DFT results

At the HSE06 + SOC level, electrons in SrCaLaSbO6 (Pc, monoclinic) shows a Seebeck coefficient at 300 K (doping 1e+18 per cm³) of -405 μV/K, a Seebeck coefficient at 300 K (doping 1e+19 per cm³) of -215 μV/K, a Seebeck coefficient at 300 K (doping 1e+20 per cm³) of -72 μV/K and a Seebeck coefficient at 300 K (doping 1e+21 per cm³) of -25 μV/K.
According to HSE06 hybrid DFT, holes in huntite-type TmAl3(BO3)4 (remark: The holes are so heavy that they may hop rather than move in bands, which the calculation assumes) has a Seebeck coefficient at 300 K (doping 1e+18 per cm³) of 829 μV/K, a Seebeck coefficient at 300 K (doping 1e+19 per cm³) of 631 μV/K, a Seebeck coefficient at 300 K (doping 1e+20 per cm³) of 433 μV/K and a Seebeck coefficient at 300 K (doping 1e+21 per cm³) of 234 μV/K.
At the HSE06 + SOC level, holes in BiSiF7 (P2_1, monoclinic) shows a Seebeck coefficient at 300 K (doping 1e+18 per cm³) of 620 μV/K, a Seebeck coefficient at 300 K (doping 1e+19 per cm³) of 422 μV/K, a Seebeck coefficient at 300 K (doping 1e+20 per cm³) of 229 μV/K and a Seebeck coefficient at 300 K (doping 1e+21 per cm³) of 74 μV/K.
At the r²SCAN + SOC level, electrons in Zr2FePtSb2 (I-42d, tetragonal) (remark: The undoped crystal's own electrons and holes change the coefficient by 10 μV/K or more up to 10¹⁸ per cm³ at 900 K, and the second set's often at heavier doping and lower temperature too. Those values hang on the gap, and on giving electrons and holes the same relaxation time. HSE06 gives these bands a gap of 1.54 eV) shows a Seebeck coefficient at 300 K (doping 1e+18 per cm³) of -676 μV/K, a Seebeck coefficient at 300 K (doping 1e+19 per cm³) of -478 μV/K, a Seebeck coefficient at 300 K (doping 1e+20 per cm³) of -284 μV/K and a Seebeck coefficient at 300 K (doping 1e+21 per cm³) of -116 μV/K.
According to HSE06 + SOC, electrons in Ag2PtF6 (R-3, rhombohedral) has a Seebeck coefficient at 300 K (doping 1e+18 per cm³) of -766 μV/K, a Seebeck coefficient at 300 K (doping 1e+19 per cm³) of -568 μV/K, a Seebeck coefficient at 300 K (doping 1e+20 per cm³) of -370 μV/K and a Seebeck coefficient at 300 K (doping 1e+21 per cm³) of -178 μV/K.
According to r²SCAN + SOC, holes in ScSb3S6 (P2_1/m, monoclinic) (remark: The undoped crystal's own electrons and holes change the coefficient by 10 μV/K or more up to 10¹⁸ per cm³ at 900 K, and the second set's often at heavier doping and lower temperature too. Those values hang on the gap, and on giving electrons and holes the same relaxation time. r2SCAN usually makes a gap too narrow. HSE06 gives these bands a gap of 1.38 eV) has a Seebeck coefficient at 300 K (doping 1e+18 per cm³) of 522 μV/K, a Seebeck coefficient at 300 K (doping 1e+19 per cm³) of 325 μV/K and a Seebeck coefficient at 300 K (doping 1e+20 per cm³) of 140 μV/K.
At the r²SCAN + SOC level, holes in Sr4SnS5 (I4, tetragonal) shows a Seebeck coefficient at 300 K (doping 1e+18 per cm³) of 638 μV/K, a Seebeck coefficient at 300 K (doping 1e+19 per cm³) of 439 μV/K, a Seebeck coefficient at 300 K (doping 1e+20 per cm³) of 239 μV/K and a Seebeck coefficient at 300 K (doping 1e+21 per cm³) of 36 μV/K.
At the HSE06 + SOC level, holes in Ba2SrS3 (Immm, orthorhombic) shows a Seebeck coefficient at 300 K (doping 1e+18 per cm³) of 569 μV/K, a Seebeck coefficient at 300 K (doping 1e+19 per cm³) of 373 μV/K, a Seebeck coefficient at 300 K (doping 1e+20 per cm³) of 196 μV/K and a Seebeck coefficient at 300 K (doping 1e+21 per cm³) of 104 μV/K.
According to HSE06 hybrid DFT, electrons in rhombohedral NdOF (R-3m) has a Seebeck coefficient at 300 K (doping 1e+18 per cm³) of -646 μV/K, a Seebeck coefficient at 300 K (doping 1e+19 per cm³) of -448 μV/K, a Seebeck coefficient at 300 K (doping 1e+20 per cm³) of -250 μV/K and a Seebeck coefficient at 300 K (doping 1e+21 per cm³) of -67 μV/K.
At the r²SCAN + SOC level, holes in C10H14CuIS2 (C2/m) (remark: The holes are so heavy that they may hop rather than move in bands, which the calculation assumes) shows a Seebeck coefficient at 300 K (doping 1e+18 per cm³) of 710 μV/K, a Seebeck coefficient at 300 K (doping 1e+19 per cm³) of 512 μV/K, a Seebeck coefficient at 300 K (doping 1e+20 per cm³) of 312 μV/K and a Seebeck coefficient at 300 K (doping 1e+21 per cm³) of 90 μV/K.
According to HSE06 + SOC, electrons in InMo3Se3 (P6_3/m, hexagonal) has a Seebeck coefficient at 300 K (doping 1e+18 per cm³) of 8 μV/K, a Seebeck coefficient at 300 K (doping 1e+19 per cm³) of 4 μV/K, a Seebeck coefficient at 300 K (doping 1e+20 per cm³) of -30 μV/K and a Seebeck coefficient at 300 K (doping 1e+21 per cm³) of -17 μV/K.
According to HSE06 + SOC, holes in LaAlWO6 (P312, trigonal) has a Seebeck coefficient at 300 K (doping 1e+18 per cm³) of 703 μV/K, a Seebeck coefficient at 300 K (doping 1e+19 per cm³) of 505 μV/K, a Seebeck coefficient at 300 K (doping 1e+20 per cm³) of 310 μV/K and a Seebeck coefficient at 300 K (doping 1e+21 per cm³) of 139 μV/K.
At the HSE06 + SOC level, electrons in CdInSbSe (R3m) shows a Seebeck coefficient at 300 K (doping 1e+18 per cm³) of -150 μV/K and a Seebeck coefficient at 300 K (doping 1e+19 per cm³) of -54 μV/K.
According to HSE06 + SOC, electrons in Rb2LaNb2O7Cl (P4/mmm, tetragonal) has a Seebeck coefficient at 300 K (doping 1e+18 per cm³) of -470 μV/K, a Seebeck coefficient at 300 K (doping 1e+19 per cm³) of -274 μV/K, a Seebeck coefficient at 300 K (doping 1e+20 per cm³) of -108 μV/K and a Seebeck coefficient at 300 K (doping 1e+21 per cm³) of -15 μV/K.
According to r²SCAN + SOC, electrons in rock-salt LaAs (Fm-3m, cubic) (remark: The undoped crystal's own electrons and holes change the coefficient by 10 μV/K or more up to 10¹⁹ per cm³ at 300 K, up to 10²⁰ at 600 K and up to 10²⁰ at 900 K, and the second set's often at heavier doping and lower temperature too. Those values hang on the overlap, and on giving electrons and holes the same relaxation time. r2SCAN can close a real gap. HSE06 gives these bands no gap) has a Seebeck coefficient at 300 K (doping 1e+18 per cm³) of -63 μV/K, a Seebeck coefficient at 300 K (doping 1e+19 per cm³) of -85 μV/K, a Seebeck coefficient at 300 K (doping 1e+20 per cm³) of -69 μV/K and a Seebeck coefficient at 300 K (doping 1e+21 per cm³) of -22 μV/K.
At the HSE06 + SOC level, electrons in AgGaOS (P2_1/c, monoclinic) shows a Seebeck coefficient at 300 K (doping 1e+18 per cm³) of -339 μV/K and a Seebeck coefficient at 300 K (doping 1e+20 per cm³) of -45 μV/K.
According to r²SCAN + SOC, electrons in BaCu2SnSeS3 (P1, triclinic) has a Seebeck coefficient at 300 K (doping 1e+18 per cm³) of -347 μV/K, a Seebeck coefficient at 300 K (doping 1e+19 per cm³) of -164 μV/K, a Seebeck coefficient at 300 K (doping 1e+20 per cm³) of -48 μV/K and a Seebeck coefficient at 300 K (doping 1e+21 per cm³) of -31 μV/K.
At the HSE06 + SOC level, electrons in α-HIO3 shows a Seebeck coefficient at 300 K (doping 1e+18 per cm³) of -540 μV/K, a Seebeck coefficient at 300 K (doping 1e+19 per cm³) of -344 μV/K, a Seebeck coefficient at 300 K (doping 1e+20 per cm³) of -160 μV/K and a Seebeck coefficient at 300 K (doping 1e+21 per cm³) of -44 μV/K.
At the HSE06 + SOC level, electrons in LaYCu2O2S2 (P4mm, tetragonal) shows a Seebeck coefficient at 300 K (doping 1e+18 per cm³) of -385 μV/K.
According to HSE06 + SOC, holes in Ca3Al3SbSi2O14 (P321, trigonal) (remark: The holes are so heavy that they may hop rather than move in bands, which the calculation assumes) has a Seebeck coefficient at 300 K (doping 1e+18 per cm³) of 770 μV/K, a Seebeck coefficient at 300 K (doping 1e+19 per cm³) of 571 μV/K, a Seebeck coefficient at 300 K (doping 1e+20 per cm³) of 374 μV/K and a Seebeck coefficient at 300 K (doping 1e+21 per cm³) of 180 μV/K.
According to HSE06 + SOC, electrons in Sb2O(SO4)(TeO3) (P-1) has a Seebeck coefficient at 300 K (doping 1e+18 per cm³) of -642 μV/K, a Seebeck coefficient at 300 K (doping 1e+19 per cm³) of -445 μV/K, a Seebeck coefficient at 300 K (doping 1e+20 per cm³) of -252 μV/K and a Seebeck coefficient at 300 K (doping 1e+21 per cm³) of -79 μV/K.
At the r²SCAN + SOC level, holes in Cd2Ru(CN)6 (P-31m, trigonal) shows a Seebeck coefficient at 300 K (doping 1e+18 per cm³) of 601 μV/K, a Seebeck coefficient at 300 K (doping 1e+19 per cm³) of 405 μV/K, a Seebeck coefficient at 300 K (doping 1e+20 per cm³) of 226 μV/K and a Seebeck coefficient at 300 K (doping 1e+21 per cm³) of 102 μV/K.
At the r²SCAN + SOC level, holes in CuScHfSe4 (Imma, orthorhombic) (remark: The undoped crystal's own electrons and holes change the coefficient by 10 μV/K or more up to 10¹⁹ per cm³ at 300 K, up to 10²⁰ at 600 K and up to 10²⁰ at 900 K, and the second set's often at heavier doping and lower temperature too. Those values, of which some even have their sign reversed, hang on the gap, and on giving electrons and holes the same relaxation time. r2SCAN usually makes a gap too narrow. HSE06 gives these bands a gap of 0.47 eV) shows a Seebeck coefficient at 300 K (doping 1e+18 per cm³) of -3 μV/K, a Seebeck coefficient at 300 K (doping 1e+19 per cm³) of 109 μV/K, a Seebeck coefficient at 300 K (doping 1e+20 per cm³) of 100 μV/K and a Seebeck coefficient at 300 K (doping 1e+21 per cm³) of 42 μV/K.
According to HSE06 + SOC, holes in YSc3(BO3)4 (P-1, triclinic) has a Seebeck coefficient at 300 K (doping 1e+18 per cm³) of 730 μV/K, a Seebeck coefficient at 300 K (doping 1e+19 per cm³) of 532 μV/K, a Seebeck coefficient at 300 K (doping 1e+20 per cm³) of 338 μV/K and a Seebeck coefficient at 300 K (doping 1e+21 per cm³) of 162 μV/K.
According to r²SCAN + SOC, electrons in LaBiF6 (Amm2) has a Seebeck coefficient at 300 K (doping 1e+18 per cm³) of -596 μV/K, a Seebeck coefficient at 300 K (doping 1e+19 per cm³) of -399 μV/K, a Seebeck coefficient at 300 K (doping 1e+20 per cm³) of -208 μV/K and a Seebeck coefficient at 300 K (doping 1e+21 per cm³) of -57 μV/K.
According to HSE06 + SOC, holes in MgSn2O3 (Pnma) has a Seebeck coefficient at 300 K (doping 1e+18 per cm³) of 496 μV/K, a Seebeck coefficient at 300 K (doping 1e+19 per cm³) of 299 μV/K and a Seebeck coefficient at 300 K (doping 1e+20 per cm³) of 115 μV/K.
At the r²SCAN + SOC level, electrons in BaAg2SiSe4 (I222, orthorhombic) (remark: The undoped crystal's own electrons and holes change the coefficient by 10 μV/K or more up to 10¹⁸ per cm³ at 900 K, and the second set's often at heavier doping and lower temperature too. Those values hang on the gap, and on giving electrons and holes the same relaxation time. r2SCAN usually makes a gap too narrow. HSE06 gives these bands a gap of 1.23 eV) shows a Seebeck coefficient at 300 K (doping 1e+18 per cm³) of -311 μV/K, a Seebeck coefficient at 300 K (doping 1e+19 per cm³) of -135 μV/K and a Seebeck coefficient at 300 K (doping 1e+20 per cm³) of -53 μV/K.
According to r²SCAN + SOC, holes in TlSmSe2 (R-3m, rhombohedral) has a Seebeck coefficient at 300 K (doping 1e+18 per cm³) of 332 μV/K, a Seebeck coefficient at 300 K (doping 1e+19 per cm³) of 152 μV/K and a Seebeck coefficient at 300 K (doping 1e+20 per cm³) of 45 μV/K.
At the HSE06 + SOC level, holes in As2TeSe2 (C2/m, monoclinic) shows a Seebeck coefficient at 300 K (doping 1e+18 per cm³) of 477 μV/K, a Seebeck coefficient at 300 K (doping 1e+19 per cm³) of 290 μV/K, a Seebeck coefficient at 300 K (doping 1e+20 per cm³) of 149 μV/K and a Seebeck coefficient at 300 K (doping 1e+21 per cm³) of 51 μV/K.
At the r²SCAN + SOC level, holes in LiAsF6·3H2O (P6_3mc, hexagonal) shows a Seebeck coefficient at 300 K (doping 1e+18 per cm³) of 709 μV/K, a Seebeck coefficient at 300 K (doping 1e+19 per cm³) of 510 μV/K, a Seebeck coefficient at 300 K (doping 1e+20 per cm³) of 310 μV/K and a Seebeck coefficient at 300 K (doping 1e+21 per cm³) of 99 μV/K.
According to r²SCAN + SOC, holes in BeGeAsP (I2_12_12_1, orthorhombic) (remark: The undoped crystal's own electrons and holes change the coefficient by 10 μV/K or more up to 10¹⁸ per cm³ at 900 K, and the second set's often at heavier doping and lower temperature too. Those values hang on the gap, and on giving electrons and holes the same relaxation time. r2SCAN usually makes a gap too narrow. HSE06 gives these bands a gap of 1.32 eV) has a Seebeck coefficient at 300 K (doping 1e+18 per cm³) of 424 μV/K, a Seebeck coefficient at 300 K (doping 1e+19 per cm³) of 246 μV/K, a Seebeck coefficient at 300 K (doping 1e+20 per cm³) of 111 μV/K and a Seebeck coefficient at 300 K (doping 1e+21 per cm³) of 37 μV/K.
According to r²SCAN + SOC, holes in orthorhombic NaClO4 (Cmcm) (remark: The holes are so heavy that they may hop rather than move in bands, which the calculation assumes) has a Seebeck coefficient at 300 K (doping 1e+18 per cm³) of 802 μV/K, a Seebeck coefficient at 300 K (doping 1e+19 per cm³) of 604 μV/K, a Seebeck coefficient at 300 K (doping 1e+20 per cm³) of 406 μV/K and a Seebeck coefficient at 300 K (doping 1e+21 per cm³) of 213 μV/K.